| Formula | Space group | Theory | Result |
|---|---|---|---|
| Mo-Ir compound MoIr | R-3m | PET-OMAD-S (machine-learned potential) | volume of the unit cell (hexagonal axes, Z = 3) 87.77 Å³; volume per atom 14.63 Å³ |
| CoAl2Si (cobalt aluminum silicide) | Cmc21 | r²SCAN | cell volume (Z = 4) 215.0 Å³ |